DFT results

Task: estimate the hybrid DFT (HSE06) result for MnRh2Ti in Fm-3m (on the lattice of MnRh2Ga).
Answer: magnetic moment per atom 1.3 μ_B/atom

Q: What does r²SCAN-L give for Ti<sub>2</sub>Co in I4/mmm, #139?
A: The magnetic moment per atom is 0.1 μ_B/atom.

Q: What does r²SCAN+rVV10 give for TlFeTe2 in Fdd2?
A: The magnetic moment per atom is 0.0 μ_B/atom.

Task: estimate the DFT (r2SCAN) result for As4S4 in C2/c.
Answer: magnetic moment per atom 0.0 μ_B/atom

Task: estimate the DFT (r2SCAN) result for Ni12Pt3Zn in P4/mmm.
Answer: magnetic moment per atom 0.6 μ_B/atom

Task: estimate the DFT (r2SCAN) result for FeNb<sub>4</sub>S<sub>8</sub> in P6<sub>3</sub>/mmc, #194.
Answer: magnetic moment per atom 0.0 μ_B/atom

Q: What does DFT (r2SCAN) give for Na<sub>3</sub>CeNp<sub>2</sub>N<sub>6</sub> in C2/m, #12?
A: The magnetic moment per atom is 0.0 μ_B/atom.

Q: What does DFT-PBEsol give for CaTaN<sub>2</sub> in R-3m, #166?
A: The magnetic moment per atom is 0.0 μ_B/atom.